DFT results

Calculations on Ta2NbSi (Ama2) (+1% biaxial strain in the (010) plane) with r²SCAN yield a longest distance from Nb to its first shell of neighbours of 3.181 Å and a strain normal to the (010) plane of -0.956 %.